1. titanium vanadium nickel silicide (TiV2NiSi2) in R-3m: GGA-PBEsol lowest zone-centre optic mode frequency (negative when imaginary) 153.8 cm⁻¹
2. AgInSTe in I212121: GGA-PBEsol lowest zone-centre optic mode frequency (negative when imaginary) 17.78 cm⁻¹
3. Ba2WO5 in Pnma: GGA-PBEsol lowest zone-centre optic mode frequency (negative when imaginary) 42.17 cm⁻¹, average electronic part of the relative permittivity 4.646, mean long-wavelength refractive index 2.155
4. TiSeTe in P-3m1: HSE06+D3(BJ) lowest zone-centre optic mode frequency (negative when imaginary) 40.52 cm⁻¹
5. cadmium tin arsenide (CdSn2As2) in R-3m, strained +4.5% in shear between [11-20] and [1-100]: LDA lowest zone-centre optic mode frequency (negative when imaginary) 57.84 cm⁻¹
6. TaV2W2Mo intermetallic in Amm2: GGA-PBEsol lowest zone-centre optic mode frequency (negative when imaginary) 123.0 cm⁻¹, EPC constant λ 0.396, electronic MFP λe (T = 300 K) 8.679 nm
7. Ti2Mo2S5Te3 in P3m1, +2.25% uniaxial deformation along [1-100]: rVV10 lowest zone-centre optic mode frequency (negative when imaginary) 13.07 cm⁻¹
8. Mg2ScPb intermetallic in P4/mmm: GGA-PBEsol lowest zone-centre optic mode frequency (negative when imaginary) 122.6 cm⁻¹